First-principles data

At the r2SCAN meta-GGA level, Zr₈C₃O₂ (C2/m, #12) shows an energy above hull of 76 meV/atom, a cohesive energy of 7.06 eV/atom, a states at Fermi level of 0.50 per eV per atom, an unenhanced Sommerfeld coefficient of 15.5 mJ/(mol K²) and a density of 6.61 g/cm³.

According to r2SCAN meta-GGA, Ti4C2AsSe (P-6m2) has an energy above hull of 9 meV/atom, a cohesive energy of 6.03 eV/atom, a states at Fermi level of 0.40 per eV per atom, an unenhanced Sommerfeld coefficient of 7.60 mJ/(mol K²) and a density of 5.75 g/cm³.

At the r2SCAN meta-GGA level, Zr₂Pt₃CuSi₄ (P4̄m2, #115) shows an energy above hull of 9 meV/atom, a cohesive energy of 5.99 eV/atom, a states at Fermi level of 0.29 per eV per atom, an unenhanced Sommerfeld coefficient of 6.9 mJ/(mol K²), a density of 9.95 g/cm³ and a formation energy with spin-orbit coupling of -0.887 eV/atom.

At the r²SCAN+U level, Sr7Mn4O15 (P21/c) shows a vibrational entropy (50 K) of 39 J/(mol K), a vibrational entropy (100 K) of 146 J/(mol K), a vibrational entropy (200 K) of 372 J/(mol K), a vibrational entropy (298 K) of 559 J/(mol K), a vibrational entropy (600 K) of 957 J/(mol K) and a vibrational entropy (1000 K) of 1274 J/(mol K).